Simulation summary

[rev-vdW-DF2] ZnSnN2 (zinc tin nitride) in R3m: cell volume (hexagonal axes, 12 atoms) = 169.9 Å³, volume per atom = 14.16 Å³
[GGA-PBE] Al4AsSb3 in Cmmm: volume of the unit cell = 346.4 Å³, number of formula units Z = 2, volume per atom = 21.65 Å³
[GGA-PBEsol] Ca3GeO in Imma: unit-cell volume = 408.0 Å³, number of formula units Z = 4
[r²SCAN] Cd2HgZnS4 in R3m: volume of the conventional unit cell (hexagonal axes) = 576.6 Å³, number of formula units Z = 3, volume per atom = 24.02 Å³
[SevenNet-0 (machine-learned potential)] TiCrCo2Sb2 in R3m: cell volume (hexagonal axes) = 307.0 Å³, number of formula units Z = 3
[r2SCAN+rVV10] GeH4 (germanium tetrahydride) in C2/c: volume of the conventional unit cell = 362.8 Å³, number of atoms in the cell = 40, volume per atom = 9.070 Å³
[r²SCAN] FeTa3S6 in P6322: volume of the unit cell (20 atoms) = 355.0 Å³
[GGA-PBEsol] PtCu in P4/mmm: unit cell volume (2 atoms) = 26.68 Å³, volume per atom = 13.34 Å³
[r²SCAN] BaLaCuSe3 in Pnma: conventional cell volume = 640.6 Å³, number of formula units Z = 4
[HISS] Rh2RuAl4 in R3m: unit cell volume (hexagonal axes) = 299.3 Å³, number of formula units Z = 3
[MS2] ordered K1.5Na0.5WO3 in P-3: unit cell volume = 245.9 Å³, number of atoms in the cell = 12
[PBE+D3(BJ)] KAlF4 (potassium aluminum tetrafluoride) in I-4m2: conventional cell volume = 184.4 Å³, number of formula units Z = 2